DFT results

Calculations on ZnK4P2 [R-3m, No. 166] with PET-OMAD-S (machine-learned potential) yield an average linear CTE at 300 K of 28.07 ppm/°C, a CTE perpendicular to c at 300 K of 34.61 ppm/°C, a linear thermal expansion coefficient parallel to the c axis at 300 K of 15.00 ppm/°C, a heat-capacity-weighted average of the mode Grüneisen parameters at 300 K of 1.238, a constant-pressure heat capacity (Cp) at 300 K of 172.34 J/(mol K) and an entropy at 298.15 K of 291.27 J/(mol K). Calculations on ordered Zr0.25Ti0.75Ni3 [P-3m1, No. 164] with a learned potential, harmonic, on a structure that the potential relaxed and DFT didn't yield an edge ratio ν_high/ν_low of the lowest-lying vibrational band gap predicted by an ML potential (1 for a gapless spectrum) of 1, a vibrational zero-point energy calculated with a machine learning force field of 38.3 meV/atom and a vibrational contribution to the entropy at T = 298 K (ML potential) of 108.8 J/(mol K). With PET-OMAD-S (machine-learned potential), we obtain for Al2NiRh [P4/mmm, No. 123] a softest optical mode frequency at q = 0 (negative if unstable) of 152.7 cm⁻¹, an average linear CTE at 300 K of 11.65 ppm/°C, a heat-capacity-weighted average of the mode Grüneisen parameters at 300 K of 2.025, a constant-pressure heat capacity (Cp) at 300 K of 91.36 J/(mol K) and an entropy at 298.15 K of 104.52 J/(mol K). With DFT-PBEsol, we obtain for NiAs-type VP an entropy at 298.15 K of 38.90 J/(mol K). Calculations on Al2OsRu [P4/mmm, No. 123] with PET-OMAD-S (machine-learned potential) yield an average linear CTE at 300 K of 7.599 ppm/°C, a heat-capacity-weighted average of the mode Grüneisen parameters at 300 K of 1.812, a constant-pressure heat capacity (Cp) at 300 K of 89.84 J/(mol K) and an entropy at 298.15 K of 105.80 J/(mol K). With a learned potential, harmonic, on a structure that the potential relaxed and DFT didn't, we obtain for CNSeI [Pnma, No. 62] an edge ratio ν_high/ν_low of the lowest-lying vibrational band gap predicted by an ML potential (1 for a gapless spectrum) of 1.36, a vibrational zero-point energy calculated with a machine learning force field of 65.2 meV/atom and a vibrational contribution to the entropy at T = 298 K (ML potential) of 152.0 J/(mol K). Calculations on SnIrTa [Pnma, No. 62] (element: Sn) with a learned potential, harmonic, on a structure that the potential relaxed and DFT didn't yield an edge ratio ν_high/ν_low of the lowest-lying vibrational band gap predicted by an ML potential (1 for a gapless spectrum) of 1.06, a vibrational zero-point energy calculated with a machine learning force field of 24.9 meV/atom, a vibrational contribution to the entropy at T = 298 K (ML potential) of 115.8 J/(mol K), an average vibrational frequency of Sn from a machine-learning potential of 161 cm⁻¹ and a 1D u_rms (Sn, 298 K, ML potential) of 0.073 Å. Calculations on AlB2P3 [Imm2, No. 44] with DFT-PBEsol yield an average linear CTE at 300 K of 3.132 ppm/°C, a heat-capacity-weighted average of the mode Grüneisen parameters at 300 K of 0.604, a constant-pressure heat capacity (Cp) at 300 K of 104.04 J/(mol K) and an entropy at 298.15 K of 84.96 J/(mol K). With PET-OMAD-S (machine-learned potential), we obtain for NiAl [R-3m, No. 166] an entropy at 298.15 K of 52.74 J/(mol K). Experimentally, NiAl (CsCl type, Pm-3m) has a standard entropy of 12.93 cal/(mol K) (298 K). With PET-OMAD-S (machine-learned potential), we obtain for L10 ZnPt [P4/mmm, No. 123] (under 2.5 GPa) a softest optical mode frequency at q = 0 (negative if unstable) of 162.9 cm⁻¹, an average linear CTE at 300 K of 11.50 ppm/°C, a heat-capacity-weighted average of the mode Grüneisen parameters at 300 K of 2.384, a constant-pressure heat capacity (Cp) at 300 K of 48.96 J/(mol K) and an entropy at 298.15 K of 74.14 J/(mol K). With PET-OMat, harmonic (on a structure that the potential relaxed and DFT didn't), we obtain for Tc2CaP2 [I4/mmm, No. 139] an edge ratio ν_high/ν_low of the lowest-lying vibrational band gap predicted by an ML potential (1 for a gapless spectrum) of 1.2, a vibrational zero-point energy calculated with a machine learning force field of 43.3 meV/atom, a vibrational contribution to the entropy at T = 298 K (ML potential) of 130.5 J/(mol K) and a constant-volume heat capacity CV at 298 K (MLIP, harmonic approximation) of 111.0 J/(mol K). With DFT-PBEsol, we obtain for ordered Ge0.5Si0.5O2 [I-4, No. 82] a softest optical mode frequency at q = 0 (negative if unstable) of 146.0 cm⁻¹, an average linear CTE at 300 K of 5.935 ppm/°C, a heat-capacity-weighted average of the mode Grüneisen parameters at 300 K of 0.253, a constant-pressure heat capacity (Cp) at 300 K of 49.20 J/(mol K) and an entropy at 298.15 K of 51.51 J/(mol K).